crystal  symmetry  method  nearest neighbours (Mg–Au) [Å]  nearest neighbours (Mg–Zn) [Å]  nearest neighbours (Sc–Au) [Å]
ZnAu3Mg2Sc2  P-4m2, no. 115  r2SCAN  2.86  2.86  2.87